First-principles data

At the r²SCAN level, yttrium palladium germanide (Y3Pd2Ge4) [C2/m, No. 12] shows an unscreened plasma energy of the conduction electrons of 3.10 eV, a minimum unscreened ħω_p over polarizations of 2.02 eV, a lowest plasmon energy ħω_pl of 15.40 eV, a total solar absorptance of an opaque surface of 49 %, a visible transmittance T_vis at a film thickness of 10 nm of 27 % and an energy width ΔE of the hyperbolic window of 0.00 eV.
According to r²SCAN, ordered Mg0.5Zn0.5Cu2Al [P4/mmm, No. 123] has an unscreened plasma energy of the conduction electrons of 7.78 eV, a minimum unscreened ħω_p over polarizations of 7.46 eV, a lowest plasmon energy ħω_pl of 15.24 eV, a total solar absorptance of an opaque surface of 30 %, a visible transmittance T_vis at a film thickness of 10 nm of 15 % and an energy width ΔE of the hyperbolic window of 0.00 eV.
According to r²SCAN, Ba3Mg7Pt4 intermetallic [C2/m, No. 12] has an unscreened plasma energy of the conduction electrons of 3.12 eV, a minimum unscreened ħω_p over polarizations of 2.66 eV, a lowest plasmon energy ħω_pl of 7.87 eV, a localized surface plasmon resonance quality factor −ε1/ε2 at 633 nm of 0.53, a total solar absorptance of an opaque surface of 37 % and a visible transmittance T_vis at a film thickness of 10 nm of 34 %.
According to r²SCAN, barium lanthanum zinc germanide (BaLaZn2Ge2) [P-3m1, No. 164] has an unscreened plasma energy of the conduction electrons of 2.29 eV, a minimum unscreened ħω_p over polarizations of 0.93 eV, a lowest plasmon energy ħω_pl of 11.88 eV, a total solar absorptance of an opaque surface of 54 %, a visible transmittance T_vis at a film thickness of 10 nm of 34 % and an energy width ΔE of the hyperbolic window of 0.00 eV.